Q: What does r2SCAN with HSE06 band edges give for N on O's site in Sr2Ca(BO3)2 (space group R-3m) (in the growth that favours it most) (remark: The perfect crystal gains by a distortion that a defect or a carrier set off in another calculation, so it is probably unstable at 0 K, and these numbers are for the undistorted form)?
A: The defect formation energy at mid-gap is 2.06 eV.

Q: What does r2SCAN give for tetragonal Nb2Ga (space group P4_2/mnm)?
A: The average imaginary part of the interband relative permittivity (800–2500 nm) is 65.